First-principles data

Compound, Space group, System, Functional, Median free path (heat carriers) [nm], Median speed (heat carriers) [km/s], Median lifetime (heat carriers) [ps]
monoclinic MnCuCaTe3, P21/m, temperature: 300 K, r²SCAN+rVV10, 13, 1.6, 7.9
orthorhombic CoSbS3, Pnma, temperature: 600 K, r²SCAN, 5.2, 2.3, 2.4
orthorhombic ordered Ba1.5Sr0.5Si, Pmc21, temperature: 300 K, r²SCAN, 17, 1.5, 10
monoclinic TaScCa2O6, P21/c, temperature: 300 K, r²SCAN, 36, 3.5, 8.3